Simulation summary

| Crystal | Symmetry | Case | Method | Result |
|---|---|---|---|---|
| AlGa₃PAs₃ | Pmm2 | (001) biaxial strain, ε = +1% | SevenNet-0 (machine-learned potential) | energy relative to the unstrained cell 1.340 meV/atom; mean in-plane stress, positive in tension 0.932 GPa |
| Sr2MgMoO6 | I4/m | at 300 K | r2SCAN | isochoric heat capacity 2.65 MJ/(m³ K); cubic forces at classical thermal displacements percent of harmonic 14 |
| ScOCl | Pmmn | substitutional N impurity at the O site | r2SCAN+rVV10 with HSE06 band edges | emission width at 300 K (electron capture at charge 0) 0.64 eV |
| NaCN₄H₃O | Pmma | - | HSE06+D3 | calculated band gap 6.3 eV |